Computed values

| crystal | space group | functional | result |
|---|---|---|---|
| La3Ge2Cl | Immm, orthorhombic | r2SCAN, harmonic | ratio of the lowest phonon gap's upper edge to its lower (1 if there is no gap) by r2SCAN 1; top of the phonon spectrum by r2SCAN 184 cm⁻¹; lowest optical phonon at Γ (negative if imaginary) by r2SCAN 78 cm⁻¹; mean frequency of Ge's vibrations by r2SCAN 135 cm⁻¹; root-mean-square displacement of Ge along one axis at 298 K by r2SCAN 0.091 Å; root-mean-square displacement of Ge along one axis at 0 K by r2SCAN 0.0436 Å |
| Zr3Ni3Sb4 | I-43d, cubic | r2SCAN, harmonic | ratio of the lowest phonon gap's upper edge to its lower (1 if there is no gap) by r2SCAN 1.13; top of the phonon spectrum by r2SCAN 273 cm⁻¹; lowest optical phonon at Γ (negative if imaginary) by r2SCAN 94 cm⁻¹; mean frequency of Sb's vibrations by r2SCAN 142 cm⁻¹; root-mean-square displacement of Sb along one axis at 298 K by r2SCAN 0.069 Å; root-mean-square displacement of Sb along one axis at 0 K by r2SCAN 0.0336 Å |
| KCuF3 | P4/mbm | r2SCAN, harmonic | ratio of the lowest phonon gap's upper edge to its lower (1 if there is no gap) by r2SCAN 1; top of the phonon spectrum by r2SCAN 517 cm⁻¹; lowest optical phonon at Γ (negative if imaginary) by r2SCAN 84 cm⁻¹ |